## MoV$_2$BaO$_8$ (C2/m)
r2SCAN+U results
E above hull: 25 meV atom⁻¹
calculated density: 3.98 g/cm^3

## PdAgF$_6$ (P$\bar{1}$)
DFT-r2SCAN results
E above hull: 0.0 meV atom⁻¹
cohesive energy per atom: 2.95 eV per atom
calculated density: 5.13 g/cm^3

## Co$_2$VScSb$_2$ (Pmn2$_1$)
DFT-r2SCAN results
E above hull: 0.0 meV atom⁻¹
cohesive energy per atom: 4.39 eV per atom
calculated density: 7.40 g/cm^3
DFT+SOC formation energy: -0.518 eV per atom

## Li$_2$Mn$_5$P$_4$O$_{16}$ (P$\bar{1}$)
r2SCAN+U results
E above hull: 34 meV atom⁻¹
calculated density: 3.38 g/cm^3

## NiPd$_2$O$_6$Se (C2/c)
r2SCAN+U results
E above hull: 116 meV atom⁻¹
calculated density: 6.53 g/cm^3

## C$_{30}$H$_{24}$N$_{10}$O$_2$ (P$\bar{1}$)
r2SCAN+rVV10 results
E above hull: 218 meV atom⁻¹
cohesive energy per atom: 5.21 eV per atom
calculated density: 1.48 g/cm^3

## tetragonal gamma-lithium aluminate
DFT-r2SCAN results
E above hull: 11 meV atom⁻¹
cohesive energy per atom: 5.67 eV per atom
calculated density: 2.63 g/cm^3
experimental value: density = 2.55 g/cm³ (γ)

## Np$_3$RhRb$_2$O$_{12}$ (P$\bar{1}$)
DFT-r2SCAN results
E above hull: 67 meV atom⁻¹
cohesive energy per atom: 5.52 eV per atom
calculated density: 6.26 g/cm^3
DFT+SOC formation energy: -2.553 eV per atom

## Ga$_5$CuSe$_8$ (P$\bar{4}$2m)
DFT-r2SCAN results
E above hull: 2 meV atom⁻¹
cohesive energy per atom: 3.40 eV per atom
calculated density: 5.18 g/cm^3

## ReRb$_2$I$_4$Br$_2$ (C2/m)
r2SCAN+rVV10 results
E above hull: 2 meV atom⁻¹
cohesive energy per atom: 3.01 eV per atom
calculated density: 5.13 g/cm^3
DFT+SOC formation energy: -0.940 eV per atom

## LuKFr$_2$I$_6$ (Fm$\bar{3}$m)
r2SCAN+rVV10 results
E above hull: 29 meV atom⁻¹
calculated density: 4.92 g/cm^3
DFT+SOC formation energy: -1.641 eV per atom

## Ca3ReH7 (P63/mmc)
DFT-r2SCAN results
E above hull: 0.0 meV atom⁻¹
cohesive energy per atom: 3.30 eV per atom
calculated density: 3.67 g/cm^3
DFT+SOC formation energy: -0.554 eV per atom

## LiNa$_2$CsF$_4$ (Cmcm)
DFT-r2SCAN results
E above hull: 46 meV atom⁻¹
cohesive energy per atom: 3.93 eV per atom
calculated density: 3.66 g/cm^3

## TiThRa$_2$O$_6$ (Fm$\bar{3}$m)
DFT-r2SCAN results
E above hull: 67 meV atom⁻¹
cohesive energy per atom: 6.48 eV per atom
calculated density: 8.64 g/cm^3
DFT+SOC formation energy: -3.424 eV per atom

## Sr2ScGaS5 (Cmc21)
DFT-r2SCAN results
E above hull: 13 meV atom⁻¹
cohesive energy per atom: 4.77 eV per atom
calculated density: 3.62 g/cm^3

## CuRb$_2$Cl$_3$F (Amm2)
r2SCAN+U+rVV10 results
E above hull: 52 meV atom⁻¹
calculated density: 3.11 g/cm^3

## Sc$_2$CeK$_3$S$_6$ (C2/m)
DFT-r2SCAN results
E above hull: 23 meV atom⁻¹
cohesive energy per atom: 4.74 eV per atom
calculated density: 3.01 g/cm^3

## Am$_3$GaNiS$_7$ (P6$_3$)
DFT-r2SCAN results
E above hull: 27 meV atom⁻¹
cohesive energy per atom: 4.42 eV per atom
calculated density: 6.98 g/cm^3
DFT+SOC formation energy: -1.529 eV per atom

## Cs3InAs2 (Ibam)
r2SCAN+rVV10 results
E above hull: 3 meV atom⁻¹
cohesive energy per atom: 2.48 eV per atom
calculated density: 4.66 g/cm^3

## C$_{16}$H$_{18}$FN (C2)
r2SCAN+rVV10 results
E above hull: 211 meV atom⁻¹
cohesive energy per atom: 4.83 eV per atom
calculated density: 1.29 g/cm^3

## C6H6N2O8U (Pc)
r2SCAN+rVV10 results
E above hull: 168 meV atom⁻¹
cohesive energy per atom: 5.34 eV per atom
calculated density: 3.31 g/cm^3
DFT+SOC formation energy: -1.050 eV per atom

## RbCs$_3$Po$_2$ (P$\bar{4}$m2)
r2SCAN+rVV10 results
E above hull: 36 meV atom⁻¹
cohesive energy per atom: 2.43 eV per atom
calculated density: 4.18 g/cm^3
DFT+SOC formation energy: -1.032 eV per atom

## CdHgS$_2$ (R$\bar{3}$m)
r2SCAN+rVV10 results
E above hull: 106 meV atom⁻¹
cohesive energy per atom: 2.46 eV per atom
calculated density: 6.03 g/cm^3
DFT+SOC formation energy: -0.416 eV per atom

## Ag$_2$Ca$_6$NS (P2$_1$/c)
r2SCAN+rVV10 results
E above hull: 92 meV atom⁻¹
cohesive energy per atom: 3.56 eV per atom
calculated density: 3.25 g/cm^3

## NbGd$_3$O$_7$ (P$\bar{1}$)
DFT-r2SCAN results
E above hull: 0.0 meV atom⁻¹
cohesive energy per atom: 7.05 eV per atom
calculated density: 7.43 g/cm^3

## HfY$_2$O$_5$ (C2/c)
DFT-r2SCAN results
E above hull: 65 meV atom⁻¹
cohesive energy per atom: 7.41 eV per atom
calculated density: 6.42 g/cm^3
DFT+SOC formation energy: -3.808 eV per atom

## VPaO$_4$F (C2/m)
DFT-r2SCAN results
E above hull: 62 meV atom⁻¹
cohesive energy per atom: 6.64 eV per atom
calculated density: 5.68 g/cm^3
DFT+SOC formation energy: -3.326 eV per atom

## Mn$_6$Li$_5$O$_{12}$ (P1)
r2SCAN+U results
E above hull: 38 meV atom⁻¹
calculated density: 4.20 g/cm^3

## C8H5NiS5 (P21)
r2SCAN+rVV10 results
E above hull: 272 meV atom⁻¹
cohesive energy per atom: 4.81 eV per atom
calculated density: 2.04 g/cm^3

## FeGeS (P2$_1$/c)
DFT-r2SCAN results
E above hull: 185 meV atom⁻¹
cohesive energy per atom: 4.01 eV per atom
calculated density: 6.35 g/cm^3

## PuLaTl$_2$Se$_4$ (P2/m)
r2SCAN+rVV10 results
E above hull: 1 meV atom⁻¹
cohesive energy per atom: 4.45 eV per atom
calculated density: 7.47 g/cm^3
DFT+SOC formation energy: -1.471 eV per atom

## Ga$_2$BaSiO$_6$ (C2/c)
DFT-r2SCAN results
E above hull: 75 meV atom⁻¹
cohesive energy per atom: 5.55 eV per atom
calculated density: 4.53 g/cm^3